DFT-r2SCAN gives the (310) surface plane of antiperovskite Ni3InN (NSP calculation) a work function of 4.57 eV.